GGA-PBE predicts that PbSnSeTe (#160) has a conventional cell volume (hexagonal axes, 12 atoms) of 378.6 Å³ and a volume per atom of 31.55 Å³. r²SCAN predicts that InGa2N3 (#44) has a unit cell volume of 152.4 Å³ and a number of formula units Z of 2. r2SCANh gives LiScSSe (Cc) a unit cell volume (16 atoms) of 393.4 Å³. PET-OMat-S (machine-learned potential) predicts that ordered Cd0.75Zn0.25S0.25Te0.75 (#160) has a unit cell volume (hexagonal axes, 24 atoms) of 766.8 Å³. GGA-PBEsol gives ordered Cs0.75Na0.25NbO3 (#229) a unit cell volume of 535.8 Å³ and a number of atoms in the cell of 40. r²SCAN predicts that ordered Sr0.5Ca0.5PbTe0.5S1.5 (#6) has a unit cell volume of 229.7 Å³, a number of atoms in the cell of 8 and a volume per atom of 28.71 Å³. r2SCAN+rVV10 gives RbPTeSe3 (#12) a unit cell volume of 699.6 Å³ and a number of atoms in the cell of 24. r²SCAN predicts that Cs2NaInI4 (P2/m) has a unit cell volume of 383.3 Å³, a number of formula units Z of 1 and a volume per atom of 47.91 Å³. GGA-PBEsol gives AuGa2 (Cmce) a unit-cell volume of 445.4 Å³, a number of formula units Z of 8 and a volume per atom of 18.56 Å³. r2SCAN+rVV10 predicts that MgZn5Ga3Sb3N12 (#7) has a volume of the conventional unit cell of 596.2 Å³ and a number of formula units Z of 2. r2SCAN+rVV10 gives Li2ZnOsO6 (R3) a cell volume (hexagonal axes) of 291.6 Å³ and a number of formula units Z of 3. HSE predicts that VN (#109) has a unit-cell volume (8 atoms) of 66.15 Å³. r²SCAN predicts that ScCo6Ga6 (#71) has a unit cell volume of 347.4 Å³ and a number of atoms in the cell of 26. r²SCAN gives SrB (#63) a unit cell volume (Z = 4) of 191.5 Å³ and a volume per atom of 23.94 Å³. EAM (force field) predicts that Cu5Al (#10) has a conventional cell volume of 75.87 Å³, a number of atoms in the cell of 6 and a volume per atom of 12.64 Å³. PET-OMAD-S (machine-learned potential) predicts that Tl2SBr2Cl4 (I4/mmm) has a unit-cell volume of 465.5 Å³ and a number of atoms in the cell of 18.